crystal & space group & method & result \\
\hline
CrHP$_{2}$O$_{7}$·7H$_{2}$O & P-1, no. 2 & r2SCAN+U+rVV10 & density-of-states mass of conduction electrons 11 m_0; effective density of states in the conduction band at 300 K 9.4e+20 cm^-3; ΔE to next CB (same spin) 0.00 eV; exchange splitting between the conduction band minima of the two spin channels 0.56 eV; effective mass (holes) 33 m_0; m$_{dh}$* 12 m_0 \\
MoPt$_{12}$Ga$_{3}$ & P4/mmm, no. 123 & DFT-r2SCAN & molybdenum 4d density of states at the Fermi energy per eV per molybdenum atom 0.89; platinum 5d density of states at the Fermi energy per eV per platinum atom 0.58; gallium 4s density of states at the Fermi energy per eV per gallium atom 0.026; gallium 4p density of states at the Fermi energy per eV per gallium atom 0.071 \\
Mg$_{3}$HfTi$_{2}$N$_{6}$ & C2/m, no. 12 & HSE06 with spin–orbit coupling & undoped electrical conductivity over relaxation time at 900 K 0.00099 ×10¹⁸ per Ω m s \\
YCo$_{2}$Cu & R3m, no. 160 & DFT-r2SCAN & yttrium 4d density of states at the Fermi energy per eV per yttrium atom 0.51; cobalt 3d density of states at the Fermi energy per eV per cobalt atom 0.42; copper 3d density of states at the Fermi energy per eV per copper atom 0.10 \\